Simulation summary

Zr3Rh5 (Cmmm, No. 65)
functional: DFT (r2SCAN)
Re ε_r at 633 nm wavelength: 4.2
imaginary part of the dielectric constant at a wavelength of 633 nm: 23

Zr2CuSi2 (C2/m, No. 12)
functional: DFT (r2SCAN)
Re ε_r at 633 nm wavelength: 5.4
imaginary part of the dielectric constant at a wavelength of 633 nm: 20